Computed values

r²SCAN+U shifted to the HSE06 gap predicts that TbCrO4 (space group #98) has a static refractive index n(0) of 2.15, an electronic part of the relative permittivity (εel) of 4.62, a refractive index at 589 nm of 2.49, an optical anisotropy Δn in the long-wavelength limit of 0.179, a birefringence value (Δn) at λ = 589 nm of 0.175 and a photon energy at which the direct absorption coefficient reaches 1 μm⁻¹ of 2.31 eV.

r²SCAN+U shifted to the HSE06 gap predicts that CsRa2Co2F9 (space group #160) has a static refractive index n(0) of 1.59, an electronic part of the relative permittivity (εel) of 2.54, a refractive index at 589 nm of 1.61, an optical anisotropy Δn in the long-wavelength limit of 0.009, a birefringence value (Δn) at λ = 589 nm of 0.010 and a reciprocal dispersive power of 81.

r²SCAN+rVV10 shifted to the HSE06 gap gives Rb2PdPt2S4 (space group #69) a static refractive index n(0) of 2.54, an electronic part of the relative permittivity (εel) of 6.44, a refractive index at 589 nm of 2.80, an optical anisotropy Δn in the long-wavelength limit of 0.071, a birefringence value (Δn) at λ = 589 nm of 0.172 and a photon energy at which the direct absorption coefficient reaches 1 μm⁻¹ of 1.83 eV.

r²SCAN shifted to the HSE06 gap gives CaCoHf2N4 (space group #63) a static refractive index n(0) of 3.38, an electronic part of the relative permittivity (εel) of 11.4, a refractive index at 589 nm of 2.95, an optical anisotropy Δn in the long-wavelength limit of 0.444, a birefringence value (Δn) at λ = 589 nm of 0.706 and a photon energy at which the direct absorption coefficient reaches 1 μm⁻¹ of 1.47 eV.